Simulation summary

Crystal  Symmetry  Method  Result
LiNpClF4  C2/m  hybrid DFT (HSE06)  calculated electronic band gap 3.60 eV
In3Al4P4As3  R3m  PET-OMat-S (machine-learned potential)  stiffness matrix element C44 31.48 GPa; Poisson's ratio from the Hill-averaged bulk and shear moduli 0.268; empirically predicted hardness HV 5.369 GPa; isotropic aggregate VP 5.359 km s⁻¹; transverse sound velocity vt of the polycrystalline aggregate 3.016 km s⁻¹; θD from elastic constants 344.9 K